PBEsol+DMFT predicts that Ni5Zn2As (I4/mmm) has a highest long-lived on-site d-electron moment in the paramagnetic (PM) phase of 0.152 μB, an instantaneous d-shell moment (maximum over sites) of 0.989 μB and a quasiparticle mass enhancement factor m*/mb of 1.453. r2SCAN predicts that SnGeF6 (C2/c) has a B/G of 1.23, a longitudinal wave speed cL of 3.19 km s⁻¹, a speed of sound (transverse waves) of 1.99 km s⁻¹, a Debye-averaged speed of sound of 2.19 km s⁻¹, a Debye temp. of 272 K and a lower limit of lattice thermal conductivity of 0.69 W/(m K). r2SCAN predicts that Zr2Ta3Ir (P63/mmc) has a compression modulus of 187 GPa. r2SCAN gives Mg5CuAu6 (Immm) an absorptive part of the interband relative permittivity at 0.5 eV of 86, an absorptive part of the interband relative permittivity at 0.75 eV of 31, an absorptive part of the interband relative permittivity at 1 eV of 23, an absorptive part of the interband relative permittivity at 1.25 eV of 24, an absorptive part of the interband relative permittivity at 1.5 eV of 25 and an absorptive part of the interband relative permittivity at 2 eV of 14. r²SCAN with HSE06 band edges predicts that interstitial Cu in IrF3 (R-3c) has an ε(+1/0) − Ev of 1.92 eV, an Ec − ε(+1/0) of 1.31 eV, an ε(0/-1) − Ev of 2.26 eV and an Ec − ε(0/-1) of 0.97 eV. r2SCAN predicts that Zr4NiN2 (Cmcm) has a V/N of 15.1 Å³ per atom. r2SCAN predicts that BaPd2Ga3 (Cmcm) has a compression modulus of 85 GPa. r²SCAN+rVV10 gives GeSb6Te10 (R-3m) a B/G of 1.51, a longitudinal wave speed cL of 3.13 km s⁻¹, a speed of sound (transverse waves) of 1.86 km s⁻¹, a Debye-averaged speed of sound of 2.06 km s⁻¹, a Debye temp. of 193 K and a lower limit of lattice thermal conductivity of 0.38 W/(m K).